{"compound": "Rb2PtH4", "space_group": "P42/mnm", "method": "DFT (r2SCAN)", "phonon free energy at 50 K [meV per atom]": 119, "phonon free energy at 100 K [meV per atom]": 114, "phonon free energy at 200 K [meV per atom]": 97, "phonon free energy at 298 K [meV per atom]": 74, "phonon free energy at 600 K [meV per atom]": -27, "phonon free energy at 1000 K [meV per atom]": -207}
{"compound": "Mg1 Pt2 Y1", "space_group": "No. 123", "method": "DFT (r2SCAN)", "hyperbolic window width [eV]": 0.00, "mean imaginary part of the interband dielectric function from 800 to 2500 nm": 27}
{"compound": "Cd1 Cl2 Cs2 O6 V2", "space_group": "No. 8", "method": "DFT (r2SCAN)", "energy above hull (E_hull) [meV per atom]": 0.0, "cohesion energy [eV per atom]": 4.73, "density [g/cm³]": 3.90}
{"compound": "As4 Hf2 Ni3 Pd1 Zr1", "space_group": "No. 8", "method": "DFT (PBEsol)", "formation energy from the elements [eV per atom]": -0.71}
{"compound": "Ba2 Cl2 Mg1 O2", "space_group": "No. 139", "method": "DFT (r2SCAN)", "conduction-band density-of-states effective mass [m₀]": 0.53, "effective density of states for electrons at T = 300 K [cm^-3]": 9.7e+18, "splitting between the lowest and second-lowest conduction bands [eV]": 0.66, "hole mass [m₀]": 2.5, "valence-band density-of-states effective mass [m₀]": 4.1, "effective density of states at the valence band edge at 300 K [cm^-3]": 2.1e+20}
{"compound": "Ta₂GaC MAX phase", "system": "+2% biaxial strain in the (0001) plane", "method": "DFT (r2SCAN)", "V/N [Å^3/atom]": 14.5}
{"compound": "IrPt4Zn5", "space_group": "P4/mmm", "method": "DFT (r2SCAN)", "remark": "metallic, and in good metals electrons carry most of the heat", "Pugh's ductility index (B/G)": 3.02, "longitudinal speed of sound [km s⁻¹]": 4.36, "v_t [km s⁻¹]": 2.09, "mean sound speed [km s⁻¹]": 2.35, "Debye temperature [K]": 290, "glass limit of κ_lat [W/(m·K)]": 0.82}
{"compound": "cubic TiCoSb(110) on cubic Ge(110)", "method": "r2SCAN+rVV10", "separation work [J m⁻²]": 3.01, "shortest film–substrate distance [Å]": 2.31, "interface dipole [eV]": -0.272}
{"compound": "amorphous silicon aluminum oxynitride (Al/(Si+Al) = 0.13, N/(N+O) = 0.61)", "method": "r2SCAN with HSE06's shift", "remark": "a learned potential made the glass", "computed E_g (Tauc) [eV]": 5.072, "refractive index at 633 nm": 1.857}
{"compound": "Ag5 Mg2(312̄) surface", "space_group": "No. 15", "method": "DFT (r2SCAN)", "surface energy γ [J m⁻²]": 0.95}
{"compound": "S2 Se4 W3", "space_group": "No. 187", "system": "S monovacancy", "method": "DD-RSH-CAM", "remark": "further charges may be stable; The perfect crystal gains by a distortion that a defect or a carrier set off in another calculation, so it is probably unstable at 0 K, and these numbers are for the undistorted form", "(0/−) level relative to the valence band maximum [eV]": 1.02, "(0/−) level's depth below the conduction band minimum [eV]": 0.15}
{"compound": "Al8 Fe4 Th1", "space_group": "No. 139", "method": "DFT (r2SCAN)", "magnetization M [μB/atom]": 0.00}
{"compound": "Cs1 O6 Te1 U1", "space_group": "No. 74", "method": "hybrid DFT (HSE06)", "computed E_g (direct) [eV]": 2.86}
{"compound": "B1 Ba2 I1 N2", "space_group": "No. 166", "method": "DFT (PBEsol)", "lowest zone-centre optic mode frequency (negative when imaginary) [cm-1]": 36.75, "⟨ε_∞⟩": 4.162, "directionally averaged lattice thermal conductivity κ_L at 300 K [W/(m·K)]": 2.532, "in-plane (⊥ c) lattice thermal conductivity at 300 K [W/(m·K)]": 3.117, "c-axis component of the lattice thermal conductivity tensor at 300 K [W/(m·K)]": 1.363, "orientation-averaged phonon thermal conductivity at 300 K for isotopically pure material [W/(m·K)]": 2.537}
{"compound": "Al2 Se6 Zn3", "space_group": "No. 146", "system": "electrons in the conduction band", "method": "r2SCAN + SOC", "maximum PF/τ at 300 K [×10¹⁰ W/(m K² s)]": 1.7, "maximum PF/τ at 600 K [×10¹⁰ W/(m K² s)]": 5.7, "maximum PF/τ at 900 K [×10¹⁰ W/(m K² s)]": 18}
{"compound": "Li7 O6 Ta1", "space_group": "No. 146", "system": "antisite Ta on the Li sublattice, site 3a at 0 0 0", "method": "r2SCAN with HSE06 band edges", "(4+/3+) level relative to the valence band maximum [eV]": 3.29, "(4+/3+) level's depth below the conduction band minimum [eV]": 2.80, "(3+/2+) level relative to the valence band maximum [eV]": 3.64, "(3+/2+) level's depth below the conduction band minimum [eV]": 2.46, "(2+/+) level relative to the valence band maximum [eV]": 4.11, "(2+/+) level's depth below the conduction band minimum [eV]": 1.99}
{"compound": "Ca2 La1 N1 Sn1", "space_group": "No. 123", "method": "hybrid DFT (HSE06)", "magnetization M [μB/atom]": 0.00}
{"compound": "F7 In2 K1", "space_group": "No. 71", "method": "DFT (r2SCAN)", "electron band mass [m₀]": 0.51}
{"compound": "Ag2CuNi", "space_group": "Cmmm", "system": "1 + 1 superlattice", "method": "WC", "electronic DOS in a window of about ±0.4 eV centered on the Fermi energy [states/eV per atom]": 0.685}
{"compound": "Au5 In4 Mg1", "space_group": "No. 1", "method": "DFT (r2SCAN)", "ω_p [eV]": 5.65, "rms electron group velocity at E_F [×10⁵ m/s]": 9.00, "ρλ [×10⁻¹⁶ Ω m²]": 14.8, "ω_p,min [eV]": 5.34, "maximum Drude plasma frequency [eV]": 5.95, "ρλ along the most favorable axis [×10⁻¹⁶ Ω m²]": 13.4}
{"compound": "Ga1 La1 Pt2 Si1", "space_group": "No. 129", "method": "DFT (r2SCAN)", "perceptual lightness L*": 75, "CIELAB a* (+ red, − green)": 3, "b*": 6, "chroma in the CIE L*a*b* colour space": 7}
{"compound": "Ba5(BO3)3(CN)", "space_group": "C2221", "method": "DFT (r2SCAN)", "square root of the a-axis mean-square displacement of N at 298 K [Å]": 0.174, "rms vibrational amplitude of N in the b direction at 298 K [Å]": 0.168, "u_rms,∥c(N, 298 K) [Å]": 0.188}
{"compound": "BaF3", "space_group": "R-3m", "method": "r2SCAN shifted to the HSE06 gap", "computed offset of the absorption onset above the band gap [eV]": 0.02, "direct absorption onset at α = 10 μm⁻¹ [eV]": 2.99, "α_dir(589 nm) [per μm]": 0.00, "ideal solar conversion efficiency of a 0.5 micron thick PV cell without phonon-assisted absorption [%]": 4.7}
{"compound": "La10Se19", "space_group": "P42/n", "method": "r2SCAN+rVV10", "Pugh's ductility index (B/G)": 1.82, "longitudinal speed of sound [km s⁻¹]": 4.39, "v_t [km s⁻¹]": 2.47, "mean sound speed [km s⁻¹]": 2.75, "Debye temperature [K]": 275, "glass limit of κ_lat [W/(m·K)]": 0.59}